Calculated properties

## C4H5ErN2O7S (P21/c)
r2SCAN+rVV10 results
electron effective mass along an axis tilted 4 degrees from [10−1]: 9.2 m_0
effective mass of electrons in the [101] direction: 15 m_0
electron effective mass me* along the b direction: 26 m_0

## monoclinic Cu2AsPO7 (Cm)
DFT (r2SCAN) results
electron effective mass me* along the b direction: 3.3 m_0
electron effective mass at 10° from the normal to the bc plane: 6.6 m_0
me* (10° from [001]): 22 m_0